First-principles data

Crystal	Symmetry	Case	Method	Result
triclinic CsCuInO18P6	P-1	-	r²SCAN+U	nearest neighbours (P–O) 1.47 Å; nearest neighbours (Cu–O) 1.94 Å; nearest neighbours (In–O) 2.14 Å; nearest neighbours (Cs–O) 3.00 Å
orthorhombic BBa2FN2	Pnma	conduction-band electrons	HSE06 + SOC	highest power factor over relaxation time (300 K) 14 ×10¹⁰ W/(m K² s); highest power factor over relaxation time (600 K) 35 ×10¹⁰ W/(m K² s); highest power factor over relaxation time (900 K) 49 ×10¹⁰ W/(m K² s)
trigonal CrMo6W2	P-3m1	-	DFT-r2SCAN	shear modulus 129 GPa; Young's modulus 331 GPa; Poisson ratio 0.28; density 12 g/cm³; hydrostatic bulk modulus 255 GPa; universal anisotropy index 0.21
orthorhombic Mo3S6Se2Ta	Pmm2	-	r²SCAN+rVV10	bulk modulus 56 GPa
hexagonal Ru2B3(10-10)/cubic NdSe(100) interface	-	-	r²SCAN+rVV10	work of separation 2.30 J/m²; shortest distance across 2.55 Å; contact potential 2.47 eV
monoclinic LiNpO5Pb	C2/c	-	DFT-r2SCAN	energy above hull 77 meV/atom; cohesive energy 5.13 eV/atom; density 7.17 g/cm³; formation energy with spin-orbit coupling -2.263 eV/atom
monoclinic BrCl2HRb4	P2/m	-	DFT-r2SCAN	lowest optical phonon at the zone centre (negative if imaginary) 36.20 cm⁻¹; mean electronic relative permittivity 2.362; long-wavelength refractive index (mean over directions) 1.537
tetragonal Ag3Ba2Bi4Zn	P-4m2	-	r²SCAN+rVV10	density 8.68 g/cm³